DFT results

formula, space group, functional, remark, net moment [μB/formula unit]
Sr-gehlenite (Al2Sr2SiO7), "Cmm2, No. 35", r2SCAN, -, 0.00
Al4AgCuCo4, "Pm, No. 6", HSE06, doubtful: the cell isn't fully relaxed; another spin order may be lower, 6.30
CoSc2B6, "Pbam, No. 55", r2SCAN, -, 1.10
Cs4Fe2O3Te2, P-3m1, r2SCAN+rVV10, -, 0.00
UK2Te2Se, "C2/m, No. 12", r2SCAN+rVV10, -, 2.00
GaClF2, "C2/m, No. 12", r2SCAN+rVV10, -, 0.00
GaNdSb2, "I-42d, No. 122", r2SCAN+rVV10, 4f moments left out, 0.00
ZnAgNaSiS4, "Pc, No. 7", r2SCAN+rVV10, -, 0.00
La2YCuO5, P-3m1, r2SCAN, -, 0.00
ZnBiCa2O5, "Cmc21, No. 36", r2SCAN, -, 0.00
Y4Se5S, "C2/m, No. 12", r2SCAN+rVV10, -, 0.00
Be13Th, "Fm-3c, No. 226", r2SCAN, -, 0.00
B4AsP3, "P63mc, No. 186", r2SCAN+rVV10, -, 0.00
NiPdCo6, "Pmm2, No. 25", LDA, another spin order may be lower, 10.76
LaTe2S, "Cmcm, No. 63", rev-vdW-DF2, -, 0.00
InGeCrF6, "P3, No. 143", LDA+U+SOC, another spin order may be lower, 3.00
NiCoSi, "F-43m, No. 216", LDA, doubtful; another spin order may be lower, 0.74
Ga2CuPd4Mn, "P4/mmm, No. 123", PBEsol, -, 0.00
HfMnPtRh, F-43m, PBEsol, another spin order may be lower, 4.36
VSi2, Fm-3m, r2SCAN+SOC, another spin order may be lower, 2.25
CdCoMnSi, "P4mm, No. 99", LDA, another spin order may be lower, 2.44
EuRbSe2, "R-3m, No. 166", MVS, another spin order may be lower, 6.0
CdAg2GeTe3S, "Cm, No. 8", r2SCAN+rVV10, -, 0.00
U2PdS4, "Fdd2, No. 43", r2SCAN, -, 4.00